Calculated properties

r²SCAN gives Pr2IrB10 in Pbam, orthorhombic a unit cell volume (26 atoms) of 279.5 Å³.

r²SCAN gives Cs3LiGa8 in I-4m2 a unit cell volume of 651.6 Å³ and a number of atoms in the cell of 24.

LDA gives chalcopyrite ZnSnP2 in I-42d a unit cell volume (Z = 4) of 348.6 Å³.

r²SCAN gives Ti2HgI2Br2 in C2/m, monoclinic a unit cell volume (Z = 2) of 434.4 Å³ and a volume per atom of 31.03 Å³.

rVV10 predicts that HfSn4Se10 in P-3m1 has a unit cell volume (15 atoms) of 403.0 Å³.

PET-MAD-S 1.6 (machine-learned potential) gives Mo4C3 in Cmmm, orthorhombic a unit cell volume of 155.3 Å³, a number of formula units Z of 2 and a volume per atom of 11.09 Å³.

PET-OMat-S (machine-learned potential) gives SnGe14Si in P3m1, trigonal a unit cell volume of 391.0 Å³ and a number of formula units Z of 1.

r2SCAN+U+rVV10 gives K2VBr5 in C2, monoclinic a unit cell volume of 568.6 Å³, a number of formula units Z of 2 and a volume per atom of 35.54 Å³.

LDA gives CuTa2Sb3 in P-4m2, tetragonal a unit cell volume (Z = 1) of 113.8 Å³.

MACE-MPA-0+D3(BJ) (machine-learned potential) predicts that ordered AlP0.4As0.6 in R3m, rhombohedral has a unit cell volume (hexagonal axes, 30 atoms) of 649.8 Å³.

GGA-PBEsol predicts that ZrCd in Cmcm, orthorhombic has a unit cell volume of 173.5 Å³ and a number of atoms in the cell of 8.

SevenNet-l3i5 (machine-learned potential) gives YbAuSb in P63mc, hexagonal a unit cell volume of 147.1 Å³ and a number of atoms in the cell of 6.

GGA-PBEsol gives Ba2Se3 in Cmc21, orthorhombic a unit cell volume of 628.7 Å³ and a number of atoms in the cell of 20.

r2SCAN+U+rVV10 predicts that CoVCl6 in R-3, rhombohedral has a unit cell volume (hexagonal axes, 24 atoms) of 496.8 Å³.

WC gives NaZnAs in P63/mmc, hexagonal a unit cell volume of 129.8 Å³ and a number of formula units Z of 2.

MACE-MPA-0 (machine-learned potential) gives Co2Cu in P-3m1, trigonal a unit cell volume (Z = 1) of 33.89 Å³.

r²SCAN predicts that Ti4C3O in Cmmm, orthorhombic has a unit cell volume of 160.3 Å³ and a number of formula units Z of 2.

GGA-PBEsol gives Tl2ZrCl4IBr in Cm, monoclinic a unit cell volume of 550.5 Å³ and a number of formula units Z of 2.

GGA-PBEsol predicts that RhO2 (rhodium dioxide) in P42/mnm, tetragonal has a unit cell volume of 61.38 Å³ and a number of atoms in the cell of 6.

r²SCAN gives AgSb2O6 in C2/m, monoclinic a unit cell volume of 231.1 Å³ and a number of formula units Z of 2.

GGA-PBEsol predicts that Li2Cd2Ti in P4/m, tetragonal has a unit cell volume of 174.3 Å³, a number of atoms in the cell of 10 and a volume per atom of 17.43 Å³.

r²SCAN predicts that Mn3Si (trimanganese silicide) in I4/mmm, tetragonal has a unit cell volume (8 atoms) of 96.24 Å³.

HSE gives Ag2SnSTe2 in P3m1 a unit cell volume (Z = 1) of 146.3 Å³ and a volume per atom of 24.38 Å³.

r2SCAN+rVV10 predicts that Pb5Bi2Se8 in P-3m1, trigonal has a unit cell volume (Z = 1) of 433.9 Å³ and a volume per atom of 28.93 Å³.